{"formula": "FeV3O8", "sg": "P-1", "xc": "r2SCAN+U", "elastic constant (C24) [GPa]": 0.3, "elastic constant (C25) [GPa]": 0.1, "elastic constant (C26) [GPa]": -10.8, "elastic constant (C34) [GPa]": -17.4, "elastic constant (C35) [GPa]": 8.3, "elastic constant (C36) [GPa]": -13.1}
{"formula": "Al4Bi2BaO12", "sg": "I4/m, No. 87", "xc": "r²SCAN", "elastic constant (C11) [GPa]": 186, "elastic constant (C12) [GPa]": 136, "elastic constant (C13) [GPa]": 85.8, "elastic constant (C33) [GPa]": 329, "elastic constant (C44) [GPa]": 84.9, "elastic constant (C66) [GPa]": 68.2}
{"formula": "silicon(IV) oxide", "sg": "Cc, No. 9", "xc": "r²SCAN", "elastic constant (C44) [GPa]": 27.2, "elastic constant (C55) [GPa]": 34.2, "elastic constant (C66) [GPa]": 15.7, "elastic constant (C15) [GPa]": -1.5, "elastic constant (C25) [GPa]": -22.6, "elastic constant (C35) [GPa]": -2.9}
{"formula": "PdNiS2", "sg": "P-4m2, No. 115", "xc": "r²SCAN", "elastic constant (C11) [GPa]": 173, "elastic constant (C12) [GPa]": 39.2, "elastic constant (C13) [GPa]": 95.8, "elastic constant (C33) [GPa]": 263, "elastic constant (C44) [GPa]": 9.7, "elastic constant (C66) [GPa]": 8.7}
{"formula": "Cu2Ni2Ti", "sg": "Immm, No. 71", "xc": "r²SCAN", "elastic constant (C44) [GPa]": 90.5, "elastic constant (C55) [GPa]": 81.2, "elastic constant (C66) [GPa]": 121}
{"formula": "CoMn5P6O24", "sg": "P1, No. 1", "xc": "r2SCAN+U", "elastic constant (C11) [GPa]": 214, "elastic constant (C12) [GPa]": 100, "elastic constant (C13) [GPa]": 114, "elastic constant (C22) [GPa]": 235, "elastic constant (C23) [GPa]": 90.6, "elastic constant (C33) [GPa]": 194}
{"formula": "CuTe2Br", "sg": "P21/c, No. 14", "xc": "r2SCAN+rVV10", "elastic constant (C44) [GPa]": 12.9, "elastic constant (C55) [GPa]": 8.4, "elastic constant (C66) [GPa]": 24.8, "elastic constant (C15) [GPa]": 0.7, "elastic constant (C25) [GPa]": 0.1, "elastic constant (C35) [GPa]": -1.3}
{"formula": "VY2O5", "sg": "P212121, No. 19", "xc": "r2SCAN+U", "elastic constant (C44) [GPa]": 47.0, "elastic constant (C55) [GPa]": 96.2, "elastic constant (C66) [GPa]": 76.1}
{"formula": "Fe7Sb10O18Cl8", "sg": "P-1, No. 2", "xc": "r2SCAN+U+rVV10", "elastic constant (C11) [GPa]": 48.9, "elastic constant (C12) [GPa]": 28.2, "elastic constant (C13) [GPa]": 32.3, "elastic constant (C22) [GPa]": 69.2, "elastic constant (C23) [GPa]": 25.4, "elastic constant (C33) [GPa]": 55.6}
{"formula": "Zr4Sr3BaSe12", "sg": "Pm, No. 6", "xc": "r2SCAN+rVV10", "elastic constant (C11) [GPa]": 64.5, "elastic constant (C12) [GPa]": 34.6, "elastic constant (C13) [GPa]": 41.9, "elastic constant (C22) [GPa]": 109, "elastic constant (C23) [GPa]": 28.9, "elastic constant (C33) [GPa]": 91.4}
{"formula": "Y6RhTe5", "sg": "C2/m", "xc": "r2SCAN+rVV10", "elastic constant (C11) [GPa]": 96.3, "elastic constant (C12) [GPa]": 27.8, "elastic constant (C13) [GPa]": 36.6, "elastic constant (C22) [GPa]": 95.8, "elastic constant (C23) [GPa]": 35.6, "elastic constant (C33) [GPa]": 89.1}
{"formula": "CaAsP", "sg": "Cc, No. 9", "xc": "r²SCAN", "elastic constant (C46) [GPa]": -5.2}
{"formula": "Cu4PdCa", "sg": "F-43m, No. 216", "xc": "r²SCAN", "elastic constant (C11) [GPa]": 168, "elastic constant (C12) [GPa]": 85.9, "elastic constant (C44) [GPa]": 50.2}
{"formula": "RhCrHf2", "sg": "P4/mmm, No. 123", "xc": "r²SCAN", "elastic constant (C11) [GPa]": 252, "elastic constant (C12) [GPa]": 126, "elastic constant (C13) [GPa]": 105, "elastic constant (C33) [GPa]": 276, "elastic constant (C44) [GPa]": 77.9, "elastic constant (C66) [GPa]": 80.9}